First-principles data

DFT (r2SCAN) gives monoclinic Ni₃Pt₂Sc₄ (C2/m) an absorption cross section per particle volume (C_abs/V) for a small sphere immersed in water, 400 to 700 nm of 17 μm²/μm³ and an absorption cross section per particle volume (C_abs/V) for a small sphere immersed in water, 700 to 1350 nm of 6.9 μm²/μm³.

DFT-PBEsol predicts that the (112̄0) surface plane of trigonal GaIO₆Pb (P312) (7.8 Å thick layer) has a calculated smallest direct gap of 1.604 eV.

SevenNet-l3i5 (machine-learned potential) gives Ni8N (Fm-3m) a bulk modulus B0 of 259 GPa.

Boltzmann equation in PET-MAD, on a structure that the potential relaxed and DFT didn't gives trigonal Al₂GeKSb (P3m1) (temperature: 300) a MLIP-BTE fraction of phonon thermal conductivity arising from intermode tunneling at 300 K of 1.64 %, a Γ_4ph/Γ_total of heat-carrying modes (300 K, BTE, ML potential) of 14.0 %, a mean free path above which phonons carry half of the heat at 300 K (Boltzmann transport, machine-learned potential) of 23.0 nm, an a-axis lattice thermal conductivity at 300 K (BTE, machine-learned potential) of 4.62 W m⁻¹ K⁻¹, a κph,b (300 K, MLIP + BTE) of 4.62 W m⁻¹ K⁻¹ and a κL along c at 300 K (MLIP-BTE) of 1.48 W m⁻¹ K⁻¹.

HISS predicts that orthorhombic AlLi₂ (Cmmm) has a DOS near EF (about ±0.2 eV) of 0.222 states/eV per atom.

DFT (r2SCAN) predicts that orthorhombic GdLiSi₂ (Pnma) has a ρ × λ (worst axis) of 71.2 ×10⁻¹⁶ Ω m² and a current spin polarisation P of 32 %.

r2SCAN+rVV10 gives orthorhombic AlLa₃Se₆ (Cmc2₁) an electron density-of-states effective mass of 1.5 mₑ, a CB effective density of states at 300 K of 4.7e+19 cm^-3, an energy of the next conduction band above the lowest one of 0.43 eV, a valence-band hole effective mass of 1.4 mₑ, a hole density-of-states effective mass of 2.1 mₑ and an effective density of states in the valence band at 300 K of 7.6e+19 cm^-3.

r2SCAN+rVV10 predicts that SnSb3Te6 (Cm) has a calculated monolayer energy gap of 0.00 eV.